orthorhombic Al3CuGe2InMg2 in Amm2, orthorhombic
functional: HSE12s
unit-cell volume (18 atoms): 327.6 Å³
volume per atom: 18.20 Å³

Na3FeV2O8 in P-3
functional: r2SCAN meta-GGA
cell volume V: 175.3 Å³
number of formula units Z: 1

InScNP in P3m1
functional: PET-OMat-S (machine-learned potential)
cell volume V (Z = 1): 79.21 Å³

trigonal Mn4Nb2O9 in P-3c1, trigonal
functional: r²SCAN+U
unit-cell volume: 351.0 Å³
number of atoms in the cell: 30
volume per atom: 11.70 Å³